## Rb2RhTe3O12 (R-3m)
DFT (r2SCAN) results
energy above hull: 0.0 meV/atom
cohesive energy: 3.92 eV/atom
density: 5.45 g/cm³
formation energy with spin-orbit coupling: -1.249 eV/atom

## Tl3Hg2ZnF9 (P-3m1)
DFT (r2SCAN) results
energy above hull: 23 meV/atom
cohesive energy: 3.03 eV/atom
density: 8.27 g/cm³
formation energy with spin-orbit coupling: -1.882 eV/atom

## RbMgSbSe3 (P21/m)
r2SCAN+rVV10 results
energy above hull: 44 meV/atom
cohesive energy: 3.25 eV/atom
density: 4.09 g/cm³
formation energy with spin-orbit coupling: -0.988 eV/atom

## KZn(CO3)F (P-6c2)
DFT (r2SCAN) results
energy above hull: 0.0 meV/atom
cohesive energy: 4.77 eV/atom
density: 3.36 g/cm³

## RbNaTeBr6 (P312)
r2SCAN+rVV10 results
energy above hull: 55 meV/atom
cohesive energy: 2.53 eV/atom
density: 3.57 g/cm³
formation energy with spin-orbit coupling: -1.044 eV/atom

## Bi4CoFe3O12 (P1)
r2SCAN+U results
energy above hull: 18 meV/atom
density: 7.72 g/cm³
formation energy with spin-orbit coupling: -1.371 eV/atom

## K4AuHCl2 (P2/m)
r2SCAN+rVV10 results
energy above hull: 67 meV/atom
cohesive energy: 2.78 eV/atom
density: 2.90 g/cm³
formation energy with spin-orbit coupling: -1.204 eV/atom

## Rb2PbP4O12 (I-4)
DFT (r2SCAN) results
energy above hull: 0.0 meV/atom
cohesive energy: 5.07 eV/atom
density: 3.84 g/cm³
formation energy with spin-orbit coupling: -2.314 eV/atom

## NaYTeSe (R3m)
r2SCAN+rVV10 results
energy above hull: 16 meV/atom
cohesive energy: 4.44 eV/atom
density: 4.71 g/cm³
formation energy with spin-orbit coupling: -1.765 eV/atom

## Na2Mg5(PO4)4 (P-1)
DFT (r2SCAN) results
energy above hull: 0.0 meV/atom
cohesive energy: 5.36 eV/atom
density: 3.01 g/cm³

## Tl4BiF7 (C2/m)
r2SCAN+rVV10 results
energy above hull: 84 meV/atom
cohesive energy: 3.59 eV/atom
density: 7.87 g/cm³
formation energy with spin-orbit coupling: -1.967 eV/atom

## RbNpO3 (Pm-3m)
r2SCAN+U results
energy above hull: 59 meV/atom
density: 7.67 g/cm³

## Sr3CaBr6Cl2 (C2/m)
r2SCAN+rVV10 results
energy above hull: 76 meV/atom
cohesive energy: 4.09 eV/atom
density: 3.43 g/cm³

## MgPdF6 (R-3)
DFT (r2SCAN) results
energy above hull: 0.0 meV/atom
cohesive energy: 3.74 eV/atom
density: 4.24 g/cm³
observed: density 4.21 g/cm³ (LiSbF6 type, X-ray)

## Cs3PmAc2Se6 (C2/m)
r2SCAN+rVV10 results
remark: 4f levels left out
energy above hull: 6 meV/atom
density: 5.55 g/cm³
formation energy with spin-orbit coupling: -2.062 eV/atom

## BaAu2GeS4 (C2221)
DFT (r2SCAN) results
energy above hull: 0.0 meV/atom
cohesive energy: 3.96 eV/atom
density: 6.09 g/cm³
formation energy with spin-orbit coupling: -0.878 eV/atom

## MnGa2WO8 (Cmmm)
r2SCAN+U results
energy above hull: 41 meV/atom
density: 6.87 g/cm³

## K2RhS2 (Immm)
DFT (r2SCAN) results
energy above hull: 30 meV/atom
cohesive energy: 3.59 eV/atom
density: 3.38 g/cm³

## Li2YAsO (P4/mmm)
DFT (r2SCAN) results
energy above hull: 36 meV/atom
cohesive energy: 4.54 eV/atom
density: 4.21 g/cm³

## SnP2H8Br6 (Fm-3m)
r2SCAN+rVV10 results
energy above hull: 0.0 meV/atom
cohesive energy: 2.64 eV/atom
density: 3.36 g/cm³
formation energy with spin-orbit coupling: -0.394 eV/atom

## C10H13BrO2 (P21)
r2SCAN+rVV10 results
energy above hull: 193 meV/atom
cohesive energy: 4.60 eV/atom
density: 1.74 g/cm³

## Sm3IrO7 (Pm)
DFT (r2SCAN) results
remark: 4f levels left out
energy above hull: 2 meV/atom
density: 8.39 g/cm³
net moment without 4f moments: 0.00 μB per formula unit
formation energy with spin-orbit coupling: -2.869 eV/atom

## titanyl sulfate (C2/c)
DFT (r2SCAN) results
energy above hull: 0.0 meV/atom
cohesive energy: 5.34 eV/atom
density: 3.16 g/cm³
observed: TiO(SO4) (phase not stated): density 2.96 g/cm³

## Y2Zr2S7 (Imm2)
DFT (r2SCAN) results
energy above hull: 85 meV/atom
cohesive energy: 5.65 eV/atom
density: 4.44 g/cm³

## C14H8Cl2N4 (P21/c)
r2SCAN+rVV10 results
energy above hull: 416 meV/atom
cohesive energy: 5.19 eV/atom
density: 1.66 g/cm³

## Sr2PbF8 (Cm)
DFT (r2SCAN) results
energy above hull: 33 meV/atom
cohesive energy: 4.50 eV/atom
density: 5.91 g/cm³
formation energy with spin-orbit coupling: -3.248 eV/atom

## TiF4 (C2/c)
r2SCAN+rVV10 results
energy above hull: 28 meV/atom
cohesive energy: 5.32 eV/atom
density: 3.23 g/cm³
observed: TiF4 (Pnma): cohesive energy 5.06 eV per atom (heats of formation), density 2.798 g/cm³ (293.7 K)

## PbFePuO5 (C2/c)
r2SCAN+U results
energy above hull: 98 meV/atom
density: 7.85 g/cm³
formation energy with spin-orbit coupling: -2.189 eV/atom

## HgPdF5 (C2/c)
DFT (r2SCAN) results
energy above hull: 32 meV/atom
cohesive energy: 2.79 eV/atom
density: 6.54 g/cm³
formation energy with spin-orbit coupling: -1.501 eV/atom

## Rb4CuAgAs2 (C2/m)
r2SCAN+rVV10 results
energy above hull: 1 meV/atom
cohesive energy: 2.53 eV/atom
density: 4.43 g/cm³

## SrNiTeO6 (P312)
r2SCAN+U results
energy above hull: 5 meV/atom
density: 5.17 g/cm³
formation energy with spin-orbit coupling: -1.648 eV/atom

## C12H7Cl2NO6 (Pc)
r2SCAN+rVV10 results
energy above hull: 274 meV/atom
cohesive energy: 5.18 eV/atom
density: 1.82 g/cm³